Calculated properties

crystal	symmetry	functional	result
Gd$_{4}$NCl$_{5}$	C2/m, monoclinic	r2SCAN meta-GGA	cell volume V 468.8 Å³; number of atoms in the cell 20
Ru$_{2}$ClF$_{5}$	C2, monoclinic	r²SCAN+rVV10	cell volume V (16 atoms) 214.1 Å³
Y$_{4}$CNO$_{2}$	I4/mmm, tetragonal	r2SCAN meta-GGA	cell volume V 234.7 Å³; number of atoms in the cell 16
magnesium sulfide (MgS)	F$\bar{4}$3m, cubic	r2SCAN meta-GGA	cell volume V 181.5 Å³; number of formula units Z 4
CoTi$_{6}$N$_{4}$	Cmcm, orthorhombic	r²SCAN+rVV10	cell volume V 475.2 Å³; number of atoms in the cell 44; volume per atom 10.80 Å³
HgPbTe$_{2}$	P$\bar{4}$m2, tetragonal	HSE06 hybrid DFT	cell volume V 166.3 Å³; number of formula units Z 1
rock salt ytterbium monoxide	-	HSE06 hybrid DFT	cell volume V 115.9 Å³; number of formula units Z 4; volume per atom 14.49 Å³
V$_{2}$TiS$_{4}$Se$_{2}$	P3m1, trigonal	r²SCAN+rVV10	cell volume V (Z = 1) 177.7 Å³
BeZnS2	Cm	HSE06 hybrid DFT	cell volume V 270.9 Å³; number of atoms in the cell 16
Ga$_{4}$Te$_{2}$SeS	R3m, rhombohedral	r²SCAN+rVV10	cell volume V (hexagonal axes, 24 atoms) 637.7 Å³; volume per atom 26.57 Å³
Nb2ZrSnO8	I-42m	MACE-MPA-0 (machine-learned potential)	cell volume V 275.0 Å³; number of atoms in the cell 24
CaMg2Cu2	I4/mmm	r²SCAN+D3(BJ)-ATM	cell volume V 200.5 Å³; number of formula units Z 2